In4Al2AsPSb4 in C2, at 3 GPa | PBEsol | min. optical phonon freq. at Γ (imag. as negative): 29.91 cm-1
Sc3VO6 in R-3 | r²SCAN+U | ΔHf: -3.59 eV atom⁻¹
EuAg₂SnS₄ in I222, No. 23 | r2SCAN | average net Bader charge per Ag atom: 0.39 e | average net Bader charge per Eu atom: 1.57 e | average net Bader charge per Sn atom: 1.58 e | average net Bader charge per S atom: -0.98 e
RbC2N2Br in C2/m, -2.25% biaxial strain in the (001) plane, other dimensions held | G0W0+BSE | electron–hole binding energy of the lowest direct excitonic state: 3.020 eV | lowest bright exciton energy: 6.267 eV | refractive index n at 589 nm with electron-hole interaction: 1.577
Ir₃AuBi₈ in R3̄, No. 148 | r²SCAN+rVV10 | R(450 nm): 58 % | R(550 nm): 61 % | R(633 nm): 61 % | R(650 nm): 61 %
rock-salt MgO, interstitial chromium atom (Crᵢ) | r²SCAN with HSE06 band edges | number of unpaired electrons in the +3 charge state: 3 | number of unpaired electrons in the +2 charge state: 4 | number of unpaired electrons in the +1 charge state: 5 | number of unpaired electrons in the 0 charge state: 4
chalcopyrite CuGaTe₂(110) | r2SCAN (remark: on (110), next to Ga and Te) | dissociative adsorption barrier of gas-phase H₂ (r2SCAN): 1.083 eV | r2SCAN energy of H₂ fragments coadsorbed on neighboring sites: 0.58 eV | r2SCAN transition-state energy for H₂ dissociation: 1.08 eV
V₆O₁₁F in P1, No. 1 | r²SCAN+U | average net Bader charge per V atom: 2.20 e | average net Bader charge per O atom: -1.13 e | average net Bader charge per F atom: -0.77 e
CsKNaSb in P-3m1, -3% uniaxial strain along [11-20] | PET-OMat-S (machine-learned potential) | min. optical phonon freq. at Γ (imag. as negative): 29.69 cm-1
Ba₅Au₂Zn in I4/mcm, No. 140 | r2SCAN | density of states at the Fermi level with spin-orbit coupling: 0.81 per eV per atom
NiSiP in F4̄3m, No. 216 | LDA | min. optical phonon freq. at Γ (imag. as negative): 231.8 cm-1
Ca₂MgGa₆ in P3̄m1, No. 164 | r2SCAN | Ga–Ga nearest-neighbor distance: 2.65 Å | nearest-neighbour Mg–Ga distance: 2.78 Å | nearest-neighbour Ca–Ga distance: 3.21 Å
Sb₄Te₃ in R3̄m, No. 166 | r²SCAN+rVV10 | R(450 nm): 76 % | R(550 nm): 72 % | R(633 nm): 71 % | R(650 nm): 70 %
Ba₂NiCuN in P4/mmm, No. 123 | r2SCAN | imaginary part of the interband dielectric function at 3 eV: 8.7 | imaginary part of the interband dielectric function at 5 eV: 3.1
NbSe2 in P-6m2 | r²SCAN+rVV10 | computed VBM–CBM gap: 0.00 eV [expt.: NbSe2 (trigonal prismatic polymorph): band gap = 0 eV (a metal, no gap)]
MgMo2O4 in Fd-3m | r²SCAN+U | hull distance: 0.0 meV atom⁻¹ | crystal density: 5.49 g/cm3
Na2Gd2MgSi4O12F2 in P21/c | r2SCAN | computed Eg^dir: 5.18 eV
Cs3La2CeS6 in C2/m | r²SCAN+rVV10 shifted to the HSE06 gap | n(589 nm, E ⊥ ab): 1.99 | index of refraction along a at a wavelength of 589 nm: 2.07 | refractive index nb at 589 nm: 2.07
WGa in I4₁/amd, No. 141 | PBEsol | crystal density: 13.82 g/cm3 | average nearest-neighbor distance: 2.502 Å | unit-cell parameter a: 3.568 Å | unit cell dimension c: 19.14 Å | average nearest-neighbor distance at the 9-coordinate W site: 2.783 Å
monolayer MoSi2N4 on Rh(110) | r²SCAN+rVV10 | work of adhesion W_adh for rigid separation: 0.873 J m⁻² | vertical distance between the monolayer and the surface: 2.265 Å | WF of the contact: 4.539 eV
Ta₂Nb₂MoSe₁₀ in R3m, No. 160, neutral tantalum vacancy (V(Ta)) (site 2 of 2), 45-atom supercell, elemental reference states | r²SCAN+D3(BJ) | energy of formation: 4.61 eV
Mg₅Au₄Ga in P4/mmm, No. 123 | r2SCAN | L* value: 95 | redness (a*): -1 | CIE 1976 b* coordinate: 2 | C* value in CIELAB color space: 2
CdSiAs₂ (110)/AgInS₂ (110) interface, fit 3 | r²SCAN+rVV10 (remark: this method missed its lab check) | valence band lineup (CdSiAs₂ measured from AgInS₂): 0.35 eV | conduction band lineup (CdSiAs₂ measured from AgInS₂): 0.67 eV
RbSe₆ in C2/c, No. 15 | r²SCAN+rVV10 | Vzz(Rb): -2.31 ×10²¹ V/m² | (Vxx − Vyy)/Vzz at the Rb site: 0.22 | unsigned quadrupole coupling constant (QCC) of Rb: 7.44 MHz | highest NQR transition frequency for Rb: 3.75 MHz
chalcopyrite CuBSe₂, nitrogen atom occupying a selenium lattice site (N(Se)), growth conditions most conducive to defect formation | r²SCAN with HSE06 band edges | energy of formation for net charge 0 with the electron chemical potential at the VBM: 3.19 eV | energy of formation for net charge -1 with the electron chemical potential at the VBM: 3.25 eV
CH₇NO in Pbca, No. 61 | r²SCAN+rVV10 shifted to the HSE06 gap | index of refraction along a at a wavelength of 589 nm: 1.49 | refractive index nb at 589 nm: 1.51 | index of refraction along c at a wavelength of 589 nm: 1.50
ScNiRh4Ga2 in P4/mmm | r2SCAN | logarithmic derivative of the magnetic moment with respect to volume: 0.86 | inverse volume compressibility: 199 GPa
cubic PbTiO₃ (100) covered by MgAl₂O₄ (100) | r²SCAN+rVV10 | minimum interfacial distance: 1.77 Å
Zr₂IrPd in Amm2, No. 38 | r2SCAN | Vzz(Pd): 8.46 ×10²¹ V/m² | (Vxx − Vyy)/Vzz at the Pd site: 0.26 | unsigned quadrupole coupling constant (QCC) of Pd: 135 MHz | highest NQR transition frequency for Pd: 40.0 MHz
Hf₂VFeAl₂ in Amm2, No. 38 | r2SCAN | worst-axis ρ0λ: 28.3 ×10⁻¹⁶ Ω m² | degree of transport spin polarisation: 30 %
V₃Si (100) covered by Pt₂Ge₃ (001) | r²SCAN+rVV10 | W_sep: 3.44 J m⁻² | minimum interfacial distance: 2.41 Å | work function difference (Pt₂Ge₃ minus V₃Si): 0.954 eV
YNbPd₂Sn₂ in Pmn2₁, No. 31, holes | HSE06+SOC | (S²σ/τ)_max at T = 300 K: 9.1 ×10¹⁰ W/(m K² s) | (S²σ/τ)_max at T = 600 K: 26 ×10¹⁰ W/(m K² s) | (S²σ/τ)_max at T = 900 K: 42 ×10¹⁰ W/(m K² s)